Simulation summary

We ran DFT (r2SCAN) on sulfur in an interstitial position in C49 HfSi2 (space group Cmcm) and found that its change of the cell's net moment with one S atom added is 0.00 μB.